Calculated properties

| Compound | Functional | Remark | Result |
|---|---|---|---|
| Si (110) with an ErSi overlayer, with Cl segregated at the interface | r2SCAN with HSE06 band edges | this method failed its lab check; 4f levels left out | E_c − E_F at the interface 0.47 eV; E_F − E_v at the interface 0.65 eV |
| tetragonal TaO2 (100) deposited on orthorhombic Si2CN4 (100) | r2SCAN+rVV10 with HSE06 band edges | this method failed a lab check: a barrier's change between two metals on one substrate | E_c − E_F at the interface 3.22 eV; E_F − E_v at the interface 2.55 eV |
| Cu(111) on MgGa2O4(001) (spinel structure) | r2SCAN+rVV10 with HSE06 band edges | - | E_c − E_F at the interface 1.76 eV |
| Ba0.6Ti0.4O1.4 on top of 4H-SiC | r2SCAN with hybrid band edges | a learned potential made the glass; this method failed a lab check: barrier for electrons | electron injection barrier 0.361 eV |